K3WO4F (P-43m); PBEsol (remark: doubtful); mh* (harmonic average over directions): 5.753 mₑ
COSe (R3m), +4.5% (10-10) biaxial strain, out-of-plane dimension fixed; GLLB-SC (remark: doubtful); mh* (harmonic average over directions): 3.234 mₑ
YLuH2O2S2 (Pm); r²SCAN; mh* (harmonic average over directions): 1.004 mₑ; polycrystalline shear modulus in the Voigt-Reuss-Hill approximation: 36.02 GPa; E_VRH: 93.59 GPa; YHOS–LuHOS mixing energy (P21/m endmembers as reference): 1.444 meV/atom; Poisson's ratio (Voigt–Reuss–Hill average): 0.299; longitudinal sound speed in the polycrystalline material: 5.019 km/s
CaMgMo2N6 (P1), +2% (010) biaxial strain, out-of-plane dimension fixed; PBEsol (remark: doubtful: it relaxed to a cell whose proportions differ from the given one's by over 8%); mh* (harmonic average over directions): 1.028 mₑ; energy difference ΔE with respect to the unstrained lattice: 7.433 meV/atom; average in-plane normal stress (+ tensile, − compressive): 4.443 GPa
Y2H2Te3Se (Pm); GLLB-SC; mh* (harmonic average over directions): 0.415 mₑ
C7H3IN4 (P2_1), at p = 3 GPa; rVV10; mh* (harmonic average over directions): 1.031 mₑ
Ca4TiSiO8 (Cmmm); vdW-DF2 (remark: doubtful); mh* (harmonic average over directions): 1.370 mₑ
CsAgSiC (Ama2); r²SCAN (remark: doubtful); mh* (harmonic average over directions): 2.918 mₑ